Simulation summary

Task: estimate the DFT (r2SCAN) result for Zr3NiRhIrAl3 (space group P-6, No. 174).
Answer: shear modulus 65.2 GPa, Young's modulus 172 GPa, Poisson ratio 0.32, density 7.79 g/cm³, hydrostatic bulk modulus 161 GPa and universal anisotropy index 1.4

Q: What does r2SCAN+rVV10 give for Cu2SnTe3(101) covered by Sm(0001)?
A: The work of separation is 2.40 J/m², the shortest distance across is 2.83 Å and the contact potential is -1.13 eV.

Task: estimate the r2SCAN+U result for K3CaNi2F9 (space group P-3m1, No. 164).
Answer: mean spins with what they induce (Ni) 2 μB

Task: estimate the DFT (r2SCAN) result for TaAu4Zn5 (space group P4/mmm, No. 123).
Answer: width of hyperbolic range 0.00 eV and mean interband ε2 from 800 to 2500 nm 42